Computed values

When CdLi5NaBr8 in #71 is calculated with PBEsol, the cell volume V (Z = 2) is 678.1 Å³ and the volume per atom is 22.60 Å³.
We ran r2SCAN on Ni5DyP2 in #71 and found that its cell volume V is 203.2 Å³, its number of atoms in the cell is 16 and its volume per atom is 12.70 Å³.
When chalcopyrite ZnGeSb2 is calculated with HSE06, the cell volume V (Z = 4) is 458.4 Å³.
We ran r2SCAN on Ga4BaO7 in #31 and found that its cell volume V (Z = 2) is 343.1 Å³.
We ran r2SCAN on Nb3Ba2KO10 in #63 and found that its cell volume V (64 atoms) is 971.5 Å³ and its volume per atom is 15.18 Å³.
We ran r2SCAN+rVV10 on Bi3LiS5 in #12 and found that its cell volume V is 860.0 Å³ and its number of atoms in the cell is 36.
When CaF2-type cobalt disilicide is calculated with SCAN, the cell volume V is 148.8 Å³ and the number of atoms in the cell is 12.
We ran r2SCAN+SOC on TiW6Al in R-3m and found that its cell volume V (hexagonal axes) is 376.6 Å³ and its number of atoms in the cell is 24.
When Hf2FeIr in Fm-3m is calculated with LDA, the cell volume V is 251.8 Å³ and the number of formula units Z is 4.
When Sc2Ag2S3Se in #5 is calculated with PBEsol, the cell volume V (16 atoms) is 383.8 Å³.
We ran PET-OMat-S (machine-learned potential) on NbTa2N3 in #174 and found that its cell volume V (6 atoms) is 69.84 Å³ and its volume per atom is 11.64 Å³.
We ran HSE06 on MgYScCo2 in I-4m2 and found that its cell volume V (Z = 2) is 182.6 Å³.
We ran r2SCAN on GaSi2 in #53 and found that its cell volume V (Z = 24) is 1449 Å³.
We ran PET-OMat-S (machine-learned potential) on Sb4Ga4P5As3 in Cm and found that its cell volume V is 806.9 Å³ and its number of formula units Z is 2.
When PtAu in Pmmn is calculated with HSE12s, the cell volume V (4 atoms) is 65.06 Å³.
When AlCdSbTe in #160 is calculated with HSE06, the cell volume V (hexagonal axes, 24 atoms) is 769.9 Å³ and the volume per atom is 32.08 Å³.
When AlGaN2 in #46 is calculated with PET-OMAD-S (machine-learned potential), the cell volume V is 349.9 Å³ and the number of atoms in the cell is 32.
We ran LDA on 2H-CuScO2 in P63/mmc and found that its cell volume V (8 atoms) is 97.78 Å³.
When MnScH5 in #15 is calculated with r2SCAN (remark: doubtful), the cell volume V (Z = 4) is 199.3 Å³.
When Ir2LaCa in #225 is calculated with PBEsol, the cell volume V is 328.5 Å³ and the number of formula units Z is 4.
When Au2PdMg4 in #166 is calculated with PET-OMat-S (machine-learned potential), the cell volume V (hexagonal axes) is 401.6 Å³ and the number of formula units Z is 3.
When MoZn2SiN4 in #160 is calculated with r2SCAN, the cell volume V (hexagonal axes) is 252.5 Å³, the number of formula units Z is 3 and the volume per atom is 10.52 Å³.
When AlInO3 in #8 is calculated with PBEsol, the cell volume V (Z = 4) is 222.2 Å³.
When CuIr2W in #139 is calculated with BEEF-vdW, the cell volume V is 115.1 Å³ and the number of formula units Z is 2.